DFT-PBE run on As₃Ga₄P (Pc) finished: unit cell volume = 372.3 Å³, number of atoms in the cell = 16
DFT-r2SCAN run on Ba₂Pt₃ (R-3m) finished: unit cell volume (hexagonal axes) = 381.9 Å³, number of formula units Z = 3, volume per atom = 25.46 Å³